Simulation summary

crystal; space group; method; remark; result
CdCu₂BaF₈; I422, tetragonal; r2SCAN+U; -; total spin moment 0.00 μB per formula unit
KInP2S6; R3; r2SCAN+rVV10; -; net moment 0.00 μB/formula unit
CaAlO₄B; Ccc2, orthorhombic; r²SCAN; -; total spin moment 0.00 μB/formula unit
SnHgNaK; P2₁/m, monoclinic; r2SCAN+rVV10; -; total spin moment 0.00 μB/formula unit
WAuAgSe₄; I222, orthorhombic; r2SCAN+rVV10; -; net magnetic moment 0.00 μB/formula unit
Fe₃MnB₄; C2/c, monoclinic; MS-B86bl; another spin order may be lower; magnetic moment per formula unit 7.26 μB
AuP; Cmcm; r²SCAN; -; magnetic moment 0.00 μB/formula unit
TaAu4; I4/mmm; GGA-PBEsol; -; magnetic moment per formula unit 0.00 μB
SnAuCaLi; F4̄3m, cubic; GGA-PBEsol; -; magnetic moment per formula unit 0.00 μB
MnBr₂; C2/m, monoclinic; WC; -; magnetic moment per formula unit 0.00 μB
Nb₈Gd₇LaO₃₂; C2, monoclinic; r²SCAN; the magnetic order is undecided; net magnetisation per formula unit 7.00 μ_B
CuCa₃O₂F₄; P4/mmm, tetragonal; r²SCAN; -; magnetic moment per formula unit 0.00 μB
EuCdGeS4; Ama2; r2SCAN0; in its own antiferromagnetic order; total magnetic moment per formula unit 0.00 μB
BiSiAsO₆; P312, trigonal; r²SCAN; -; total magnetic moment per formula unit 0.00 μB
V₂Fe₂Mn₂O₉; P3̄c1, trigonal; r²SCAN; -; net magnetic moment 0.00 μB per formula unit
TlRh₆NdB₂; Fm3̄m, cubic; r²SCAN; "4f moments left out; the magnetic order is undecided"; magnetic moment per formula unit 1.19 μB